BaAuAg (space group No. 12), -2.25% uniaxial deformation along [100]; vdW-DF-C09; DOS near EF (about ±0.2 eV): 0.395 states/eV per atom
PdAuSn (space group R3m); DFT-LDA; DOS near EF (about ±0.2 eV): 0.407 states/eV per atom; mean Fermi velocity ⟨vF⟩: 8.914 10⁵ m/s